compound, functional, exciton binding energy (lowest direct state) [eV], E_opt (first bright exciton) [eV], refractive index at 589 nm including excitonic effects, experiment
zircon-type O4VY, HSE06+BSE, 1.065, 4.043, 2.105, "refractive index = 2.1 (tetragonal, single crystal, average index)"